| Crystal | Space group | Method | Result |
|---|---|---|---|
| zinc-blende AlN | - | PBEsol | unit cell volume 83.89 Å³; number of atoms in the cell 8 |
| tetragonal RePt₈ | I4/mmm, tetragonal | BEEF-vdW | unit cell volume (Z = 2) 283.7 Å³ |
| B2 YAu | Pm-3m | r2SCAN | unit cell volume 46.16 Å³; number of formula units Z 1 |
| cubic YSn₃ | Fm3̄m, cubic | rev-vdW-DF2 | unit cell volume 461.2 Å³; number of atoms in the cell 16; volume per atom 28.82 Å³ |
| tetragonal InBPSb | P4̄m2, tetragonal | r2SCAN | unit cell volume 167.5 Å³; number of formula units Z 2 |
| trigonal TiIrZn | P3̄m1, trigonal | r2SCAN | unit cell volume 85.74 Å³; number of atoms in the cell 6 |
| tetragonal CsRbRuCl₄Br₂ | I4̄m2, tetragonal | PBEsol | unit cell volume (Z = 2) 521.2 Å³; volume per atom 28.96 Å³ |
| trigonal Re₃MnC | P3m1, trigonal | r2SCAN | unit cell volume (Z = 1) 64.00 Å³; volume per atom 12.80 Å³ |
| orthorhombic Ge₃TiO₈ | Pmmm, orthorhombic | PBEsol | unit cell volume 116.3 Å³; number of formula units Z 1 |
| monoclinic ordered SnS₀.₂Se₀.₈ | C2/m, monoclinic | r2SCAN | unit cell volume (20 atoms) 534.3 Å³; volume per atom 26.71 Å³ |
| monoclinic TiTa₃N₆ | C2/m, monoclinic | r2SCAN | unit cell volume 1946 Å³; number of formula units Z 16 |
| triclinic Li₆Nb₅WOF₃₅ | P1, triclinic | optB86b-vdW | unit cell volume (Z = 1) 590.9 Å³ |
| rhombohedral Al₂O₃ | R3m, rhombohedral | r2SCAN | unit cell volume (hexagonal axes) 135.2 Å³; number of formula units Z 3; volume per atom 9.014 Å³ |
| hexagonal Y₄AgGa₃ | P6₃/mmc, hexagonal | r2SCAN | unit cell volume 407.7 Å³; number of formula units Z 2 |
| trigonal Hg₂ZnSeTe₂ | P3m1, trigonal | r2SCAN | unit cell volume (6 atoms) 187.2 Å³ |
| monoclinic Ta₁₀VCr | C2/m, monoclinic | r2SCAN | unit cell volume 411.8 Å³; number of formula units Z 2; volume per atom 17.16 Å³ |
| tetragonal Be₃Sn₂P₄Se | I4̄m2, tetragonal | r2SCAN | unit cell volume (Z = 2) 390.2 Å³ |
| monoclinic CuZrTe₂ | Pm, monoclinic | r²SCAN+rVV10 | unit cell volume (Z = 2) 200.5 Å³; volume per atom 25.06 Å³ |
| orthorhombic BaPdTe | Cmcm, orthorhombic | SevenNet-0 (machine-learned potential) | unit cell volume (Z = 4) 361.2 Å³ |
| orthorhombic Sc₂Zn₂Sn | Cmmm, orthorhombic | r2SCAN | unit cell volume (Z = 2) 191.3 Å³ |
| monoclinic RbHTe | P2₁/m, monoclinic | TM | unit cell volume (Z = 2) 196.6 Å³ |
| VCoP2S6 | C2 | rVV10 | unit cell volume (20 atoms) 386.2 Å³ |
| orthorhombic RbAuIn₂ | Cmcm, orthorhombic | r²SCAN+rVV10 | unit cell volume (Z = 4) 474.1 Å³; volume per atom 29.63 Å³ |
| trigonal Cu₂Mo₂Te₅ | P3, trigonal | r²SCAN+rVV10 | unit cell volume 1280 Å³; number of formula units Z 6; volume per atom 23.70 Å³ |
| orthorhombic Sc₃Pd | Cmcm, orthorhombic | r2SCAN | unit cell volume 349.6 Å³; number of atoms in the cell 16; volume per atom 21.85 Å³ |
| Na4Al3Si3O12I | P-43n | r2SCAN | unit cell volume (46 atoms) 730.0 Å³ |
| WCo3 | P-6m2 | EAM (force field) | unit cell volume (Z = 1) 51.41 Å³ |
| triclinic (H₃O)K₃(HSO₄)₄ | P1, triclinic | r²SCAN+rVV10 | unit cell volume (Z = 1) 374.8 Å³ |
| orthorhombic Rh₅Ag₃ | Pmm2, orthorhombic | MACE-MPA-0 (machine-learned potential) | unit cell volume 123.6 Å³; number of atoms in the cell 8 |
| PtGeNi2Si4 | P2/m | SevenNet-l3i5 (machine-learned potential) | unit cell volume (Z = 1) 117.0 Å³; volume per atom 14.63 Å³ |
| Bi3SbTe6 | Pm | PET-MAD-S 1.6+D3(BJ) (machine-learned potential) | unit cell volume (10 atoms) 345.1 Å³; volume per atom 34.51 Å³ |
| orthorhombic Ba₂NiSi₃ | Pmm2, orthorhombic | HSE06 | unit cell volume 146.6 Å³; number of atoms in the cell 6 |